Simulation summary

Al2Pd6La3 [Im-3m] by DFT-r2SCAN -> La-site V_zz 14.6 ×10²¹ V/m², quadrupole asymmetry parameter for lanthanum 0.00, La quadrupolar coupling constant C_Q (absolute value) 72.5 MHz, frequency of the uppermost La NQR line 15.5 MHz, Pd-site V_zz 11.0 ×10²¹ V/m², quadrupole asymmetry parameter for palladium 0.68
NiCoVSi3 [R3m] by DFT-PBEsol (remark: doubtful) -> electron band mass 3.25 m0
AgCuMg2 [P4/mmm] by DFT-r2SCAN -> L* 91, CIELAB a* -5, CIELAB b* -2, metric chroma C*_ab 5
MgSc2O4 [R3m] by DFT-PBEsol -> ε_s 20.5
Al3BiTe6 [P-31m] by r2SCAN+rVV10 -> B_0 29 GPa
Be5Cu5Pd2 [P4/mmm] by DFT-r2SCAN -> calculated band gap E_g 0.00 eV
RbMgAuSe2 [Cmme] by r2SCAN+rVV10 -> phonon cut-off frequency ν_max 347 1/cm, centroid of the phonon DOS 127 1/cm, Debye temperature from the mean phonon frequency 244 K, largest gap in the vibrational density of states (VDOS) 29 1/cm, vibrational energy at 0 K 23.7 meV atom⁻¹, constant-volume specific heat (Cv, 298 K) 0.256 kJ/(kg K)
SnBa2 [Pnma], nitrogen substitutional on tin (N_Sn) by r2SCAN with HSE06 band edges -> trap level E_t − E_v (+/0) 0.23 eV, trap depth E_c − E_t (+/0) 0.14 eV
triclinic HfZrO4(001) [baddeleyite (001)] with an orthorhombic Rh2O3(100) overlayer by r2SCAN+rVV10 with HSE06 band edges -> ΔE_v (Rh2O3 relative to HfZrO4) 1.93 eV, ΔE_c (Rh2O3 relative to HfZrO4) -0.877 eV
BiSc6S4 [Cmcm] by DFT-r2SCAN -> C44 36.1 GPa, C55 49.2 GPa, C66 69.9 GPa
MnCo2Fe9 [P4/mmm] by DFT-HSE06 -> calculated band gap E_g 0.00 eV
CrVP4O14 [P1] by r2SCAN+U -> electron effective mass along a 1.1 m0
FeN4H10S2O8 [P-1] by r2SCAN+U+rVV10 -> dE_g/dP -16.9 meV/GPa, calculated volume deformation potential of the band gap a_V 0.70 eV, calculated volume deformation potential of the minimum direct band gap 0.69 eV, fractional change in magnetic moment per fractional change in volume 0.01, bulk modulus of elasticity 41.4 GPa
Tl2Ga4O9 [P3c1] by DFT-r2SCAN -> G-modulus 75 GPa, modulus of elasticity 197 GPa
ScEr3K4O8 [R-3m], chromium substitutional on scandium (Cr_Sc) by DD-RSH-CAM (remark: 4f levels left out) -> trap level E_t − E_v (2+/+) 0.47 eV, trap depth E_c − E_t (2+/+) 6.84 eV, trap level E_t − E_v (+/0) 1.64 eV, trap depth E_c − E_t (+/0) 5.67 eV, trap level E_t − E_v (0/-) 5.08 eV, trap depth E_c − E_t (0/-) 2.23 eV
Ni2Co2GeSi3(110) surface [Fmm2], 11.0 Å thick by HISS (remark: doubtful) -> workfunction 4.71 eV